## Hf2VFe3 in R-3m
r2SCAN results
real dielectric function ε1(633 nm): 0.94
imaginary part of the relative permittivity at 633 nm: 31

## La3Ag4Ga4 in Immm
r2SCAN results
real dielectric function ε1(633 nm): -2.0
imaginary part of the relative permittivity at 633 nm: 13

## Ba3Pd4Zn4 in I-43m
r2SCAN results
real dielectric function ε1(633 nm): 0.11
imaginary part of the relative permittivity at 633 nm: 11

## CaYS2 in P4/mmm
r2SCAN results
real dielectric function ε1(633 nm): -1.6
imaginary part of the relative permittivity at 633 nm: 1.2

## ScSnTe in P4/nmm
r2SCAN+rVV10 results
real dielectric function ε1(633 nm): 8.8
imaginary part of the relative permittivity at 633 nm: 12

## Mg2NiIr3Si4 in P-4m2
r2SCAN results
real dielectric function ε1(633 nm): -3.2
imaginary part of the relative permittivity at 633 nm: 21

## La4Bi2AsSe in P2/m
r2SCAN+rVV10 results
real dielectric function ε1(633 nm): 8.6
imaginary part of the relative permittivity at 633 nm: 7.6

## Sc2Ga2Te in R-3m
r2SCAN results
real dielectric function ε1(633 nm): 9.5
imaginary part of the relative permittivity at 633 nm: 20

## Ca2Ni12Si7 in P-6
r2SCAN results
real dielectric function ε1(633 nm): -3.2
imaginary part of the relative permittivity at 633 nm: 15

## LaCuAl2 in Cmcm
r2SCAN results
real dielectric function ε1(633 nm): -0.24
imaginary part of the relative permittivity at 633 nm: 17

## YRh2Pd3 in Cmmm
r2SCAN results
real dielectric function ε1(633 nm): -11
imaginary part of the relative permittivity at 633 nm: 22

## Ce2TiReN6 in P21/c
r2SCAN results
real dielectric function ε1(633 nm): 8.0
imaginary part of the relative permittivity at 633 nm: 18

## Ti6NbMn2 in C2/m
r2SCAN results
real dielectric function ε1(633 nm): 3.4
imaginary part of the relative permittivity at 633 nm: 30

## V4P2N in Pbam
r2SCAN results
real dielectric function ε1(633 nm): -1.1
imaginary part of the relative permittivity at 633 nm: 26

## La2Au4GaSn3 in P-4m2
r2SCAN results
real dielectric function ε1(633 nm): 0.34
imaginary part of the relative permittivity at 633 nm: 22

## Fe6ZnInN2 in R-3m
r2SCAN results
real dielectric function ε1(633 nm): 5.0
imaginary part of the relative permittivity at 633 nm: 14